formula & space group & functional & real dielectric function ε$_{1}$(633 nm) & imaginary permittivity ε″ at 633 nm \\
\hline
BaCu2Ga & R-3m & r²SCAN & -7.8 & 13 \\
rhombohedral Ga$_{2}$Cu$_{2}$Sc$_{2}$La & R$\bar{3}$m, no. 166 & r²SCAN & 1.9 & 19 \\
tetragonal AlLa$_{2}$CaN & P4/mmm, no. 123 & r2SCAN+rVV10 & 4.7 & 17 \\
monoclinic PdNiTe$_{3}$ & Pm, no. 6 & r²SCAN & -12 & 20 \\
orthorhombic AgCuCa$_{4}$N$_{2}$ & Amm2, no. 38 & r²SCAN & 0.47 & 11 \\
tetragonal ZnNi$_{7}$P$_{2}$ & I4/mmm, no. 139 & r²SCAN & -5.4 & 19 \\
Au3Si & Pmmn & r²SCAN & -17 & 21 \\
LaGeSi & Imma & r²SCAN & -5.0 & 17 \\
hexagonal InNiNd & P$\bar{6}$2m, no. 189 & r²SCAN & 1.7 & 25 \\
BaMg2InGa & I4mm & r²SCAN & -5.9 & 20 \\
orthorhombic Pt$_{10}$SrBa & Pmmm, no. 47 & r²SCAN & -6.8 & 22 \\
orthorhombic Zn$_{3}$Ag$_{2}$La & Cmcm, no. 63 & r²SCAN & -8.7 & 20 \\